First-principles data

compound, space group, method, result
pyrite-type ZnSe2, -, PBEsol, unit cell volume 242.2 Å³; number of atoms in the cell 12
MnSb2, I4/mcm, rev-vdW-DF2, unit cell volume (12 atoms) 246.6 Å³
Sr9Ni7O21, R-3c, r2SCAN+U, "unit cell volume (hexagonal axes, Z = 6) 2784 Å³"
NbPt2, Immm, PET-OMat-S (machine-learned potential), unit cell volume (Z = 2) 96.97 Å³